First-principles data

monoclinic Mg₃TeSe₂ in Cc by r2SCAN and r2SCAN+rVV10 -> refractive index n for polarisation along θ = 55° from z, φ = 0° from x 2.130, refractive index nb (E ∥ b) 2.131, refractive index n for polarisation along θ = 35° from z, φ = 180° from x 2.133
InGaAl2N4 in P-42m, at 10 GPa by r2SCAN -> lattice constant a 4.488 angstrom, c-axis lattice parameter 4.481 angstrom, density 5.420 g/cm^3, ⟨dNN⟩ 1.912 angstrom, shortest bond length from Al to its first coordination sphere 1.879 angstrom, d_max from Al to its first coordination shell 1.879 angstrom